When Ca8CdTl2 [#12] is calculated with DFT (r2SCAN), the calculated E_gap with SO coupling is 0.00 eV.
We ran hybrid DFT (HSE06) on Rh2SbTe2 [#194] and found that its calculated E_gap with SO coupling is 0.00 eV.